HSE06 hybrid DFT run on Cs2C7N10 in No. 1 finished: calculated band gap = 3.34 eV
r²SCAN+rVV10 run on CaAc2Te3 in No. 71 finished: calculated band gap = 0.00 eV
HSE06 hybrid DFT run on Li4Ti3O8 in No. 5 finished: calculated band gap = 4.56 eV
r2SCAN meta-GGA run on FeAlNSb in No. 156 finished: calculated band gap = 0.00 eV
HSE06 hybrid DFT run on Sr3P14 in No. 14 finished: calculated band gap = 2.45 eV
DFT (PBEsol) run on ω-Ti, at 3 GPa finished: calculated band gap = 0.00 eV; vs lab value: Ti (P63/mmc) at ambient pressure: band gap 0 eV (a metal, no gap)
r2SCAN meta-GGA run on Y2PdPt in No. 225 finished: calculated band gap = 0.00 eV
DFT-LDA run on ordered In0.5Ga0.5As in No. 115, on the lattice of InGaP2 finished: calculated band gap = 0.49 eV; vs lab value: In0.5Ga0.5As (alloy): band gap 0.8 eV (polycrystal, 100 K, direct, n = 5e16 to 2.5e18 cm-3, photoconductivity)
HSE06 hybrid DFT run on KSrSb in No. 216 finished: calculated band gap = 1.94 eV
GW (G0W0 from PBE) run on rock-salt NaCl in Fm-3m finished: calculated band gap = 8.11 eV; vs lab value: band gap 8.5 eV (NaCl structure, approximate value)
DD-r²SCANH run on LiPF6 in No. 148 finished: calculated band gap = 15.85 eV
DD-r²SCANH with spin-orbit coupling run on TlBe2(BO3)F2 in No. 155 finished: calculated band gap = 7.18 eV
HSE06 hybrid DFT run on InSbO4 in No. 65 finished: calculated band gap = 2.60 eV
BLYP run on MAX-phase Nb2CGa finished: calculated band gap = 0.00 eV
r2SCAN meta-GGA run on ZnBeF4 in Cmcm finished: calculated band gap = 5.83 eV
r²SCAN+D4 run on Au5SeS2 in C2/m finished: calculated band gap = 1.11 eV